Simulation summary

CoCuAl2 (I4/mmm) | LDA (remark: doubtful: it includes the strain energy of another functional's geometry) | ΔHf -0.44 eV/atom
Ti2Ni3 (Cmcm, no. 63), platinum at the nickel position (next to 7 Ni and 5 Ti), dopant: Pt, 8.33% | r²SCAN | cell parameter a 13.36 angstrom | b lattice parameter 4.466 angstrom | unit-cell edge length c 4.325 angstrom | average distance from the impurity site to the 12 nearest atoms 2.661 angstrom | relative change in volume per atom 2.281 %
Ti5CN4 (R-3m) | r²SCAN | ħω_p 6.5 eV | root-mean-square Fermi velocity 0.64 ×10⁶ m/s | density of states at the Fermi level for both spins 0.38 per eV per atom | EPC constant λ 0.65 | λtr 0.85 | phonon energy at which the cumulative transport electron-phonon coupling reaches half its total 31 meV
Sr2ScHfO6 (C2/m, no. 12) | r²SCAN | Sr 4d partial density of states at the Fermi level per eV per Sr atom 0.073 | Sc 3d partial density of states at the Fermi level per eV per Sc atom 0.029 | Hf 5d partial density of states at the Fermi level per eV per Hf atom 0.021 | O 2p partial density of states at the Fermi level per eV per O atom 1.02
C9H9NO4 (P-1, no. 2) | r²SCAN+rVV10 | 44 component of the elastic stiffness tensor in Voigt notation 8.7 GPa | 55 component of the elastic stiffness tensor in Voigt notation 5.3 GPa | 66 component of the elastic stiffness tensor in Voigt notation 3.0 GPa | 14 component of the elastic stiffness tensor in Voigt notation -4.1 GPa | 15 component of the elastic stiffness tensor in Voigt notation -2.6 GPa | 16 component of the elastic stiffness tensor in Voigt notation 0.4 GPa
NaAgRhF6 (P42nm, no. 102) | r²SCAN | V/N 14.1 Å³ per atom
K2SrCu(NO2)6 (Fmmm) | r²SCAN | ΔHf -0.85 eV/atom
La5Te3 (P63/mcm, no. 193) | r²SCAN+rVV10 | net magnetization 0.00 μ_B/atom